Computed values

HSE06 with spin-orbit coupling run on caesium metavanadate [Pbcm, No. 57], on the r2SCAN structure finished: computed E_gap = 4.71 eV [experimental value: optical gap 3.4 eV (absorption edge, approximate)]
r2SCAN run on NASICON-type sodium titanium phosphate finished: CBM effective mass = 15.00 m_e
HSE06 run on ordered Mg₀.₁₂₅Zn₀.₈₇₅O [P3m1, No. 156] finished: ρ_calc = 5.31 g/cm³, formation energy ΔEcp relative to the most competing phases = 9 meV atom⁻¹
r2SCAN+U and HSE06 run on Ba₂MnO₃ [C2/c, No. 15] finished: electronic contribution to the dielectric constant = 4.01, lattice contribution to the permittivity ε_latt = 14.1, index of refraction = 2.00, refractive index anisotropy (Δn) = 0.019, below-bandgap Fresnel reflectance = 0.112, clamped-ion polarisability = 12.8 Å³ per formula unit
r2SCAN run on SmPdP [P6₃/mmc, No. 194] finished: Re(ε) at 633 nm = 7.9, imaginary permittivity ε″ at 633 nm = 18
r2SCAN+rVV10 run on SrAg₂PbBr₆ [R3̄, No. 148] finished: CBM effective mass = 0.72 m_e
r2SCAN run on β-strontium cyanamide, (011̄2) face, top layer N, then SrC finished: surface energy = 0.42 J/m2
r2SCAN+rVV10 run on In₂TiTa₂Se₆ [C2/m, No. 12] finished: imaginary part of the dielectric constant due to interband transitions at 0.5 eV = 27, imaginary part of the dielectric constant due to interband transitions at 0.75 eV = 14, imaginary part of the dielectric constant due to interband transitions at 1 eV = 11, imaginary part of the dielectric constant due to interband transitions at 1.25 eV = 11, imaginary part of the dielectric constant due to interband transitions at 1.5 eV = 11, imaginary part of the dielectric constant due to interband transitions at 2 eV = 11